Simulation summary

When intermetallic EuPtSn in Pnma is calculated with r²SCAN, the absolute value of the spin polarization at E_F is 44 %.
When Tl3Bi4O12 (thallium bismuth oxide) in R3 is calculated with r²SCAN, the absolute value of the spin polarization at E_F is 83 %.